{"compound": "Eu3O5Si", "space_group": "No. 130", "method": "DFT (r2SCAN)", "unit cell volume [Å³]": 508.7, "number of atoms in the cell": 36}
{"compound": "AuSSrTe2Y", "space_group": "No. 63", "method": "r2SCAN+rVV10", "unit cell volume [Å³]": 652.3, "number of atoms in the cell": 24, "volume per atom [Å³]": 27.18}
{"compound": "CaO3Zr", "space_group": "No. 161", "method": "hybrid DFT (HSE06)", "unit cell volume (hexagonal axes, Z = 6) [Å³]": 395.7, "volume per atom [Å³]": 13.19}
{"compound": "Ba4STe3", "space_group": "No. 221", "method": "PET-MAD-S 1.6+D3(BJ) (machine-learned potential)", "unit cell volume (8 atoms) [Å³]": 323.3, "volume per atom [Å³]": 40.41}
{"compound": "MoSe10Sn2Ti2", "space_group": "No. 5", "method": "r2SCAN+rVV10", "unit cell volume [Å³]": 710.8, "number of atoms in the cell": 30}
{"compound": "WO3", "space_group": "P4/nmm", "method": "DFT-PBEsol", "unit cell volume [Å³]": 111.5, "number of atoms in the cell": 8, "volume per atom [Å³]": 13.94}
{"compound": "Sb2O5", "space_group": "Pnma", "method": "DFT (r2SCAN)", "unit cell volume (Z = 4) [Å³]": 326.8, "volume per atom [Å³]": 11.67}
{"compound": "HfP4Pd4Zr2", "space_group": "No. 6", "method": "DFT (r2SCAN)", "unit cell volume (Z = 1) [Å³]": 184.8}